First-principles data

TaV2W2Si10 (space group I4/mmm)
functional: PET-MAD-S 1.6 (machine-learned potential)
shear modulus (VRH average): 166.3 GPa
Hill Young's modulus EH: 385.1 GPa
second-order elastic constant C11: 329.1 GPa
second-order elastic constant C12: 136.3 GPa
second-order elastic constant C13: 78.94 GPa
second-order elastic constant C33: 444.2 GPa

CaSc2Pd2 (space group P4/mbm)
functional: GGA-PBEsol
shear modulus (VRH average): 19.41 GPa
Hill Young's modulus EH: 53.76 GPa
second-order elastic constant C11: 102.2 GPa
second-order elastic constant C12: 77.81 GPa
second-order elastic constant C13: 62.55 GPa
second-order elastic constant C33: 94.50 GPa

ordered Ba0.5Ca0.5S (space group R-3m)
functional: PET-OMAD-S (machine-learned potential)
shear modulus (VRH average): 29.46 GPa
Hill Young's modulus EH: 74.28 GPa
second-order elastic constant C11: 84.96 GPa
second-order elastic constant C12: 30.61 GPa
second-order elastic constant C13: 36.82 GPa
second-order elastic constant C33: 87.45 GPa

La3Tl3S3TeSe2 (space group Cm)
functional: PET-OMat-S (machine-learned potential)
shear modulus (VRH average): 16.52 GPa
Hill Young's modulus EH: 42.00 GPa
highest Γ-point phonon frequency of the simulation cell: 216.2 cm⁻¹
formation energy referenced to the R3m phases of LaTlSSe and LaTlSTe: 2.085 meV/atom
polycrystalline Poisson's ratio ν (Hill average): 0.271
polycrystalline longitudinal sound velocity: 2.950 km/s

LiCaBN2 (space group I-4m2)
functional: N12
shear modulus (VRH average): 13.37 GPa
Hill Young's modulus EH: 37.59 GPa
second-order elastic constant C11: 79.26 GPa
second-order elastic constant C12: 65.90 GPa
second-order elastic constant C13: 50.85 GPa

MgZn2SSe2 (space group I-4m2)
functional: PET-OMAD-S (machine-learned potential)
shear modulus (VRH average): 22.40 GPa
Hill Young's modulus EH: 59.74 GPa
second-order elastic constant C11: 99.45 GPa
second-order elastic constant C12: 28.96 GPa
second-order elastic constant C13: 49.82 GPa
second-order elastic constant C33: 82.36 GPa

YAgSSe (space group P21)
functional: MACE-MPA-0 (machine-learned potential)
shear modulus (VRH average): 27.07 GPa
Hill Young's modulus EH: 69.78 GPa
polycrystalline Poisson's ratio ν (Hill average): 0.289
polycrystalline longitudinal sound velocity: 4.090 km/s
shear sound speed (polycrystalline): 2.229 km/s
θD from the mean sound velocity: 258.6 K